Computed values

According to r²SCAN+rVV10, W2CoIrSi2 [R-3m] has a conventional cell volume (hexagonal axes, Z = 3) of 283.5 Å³.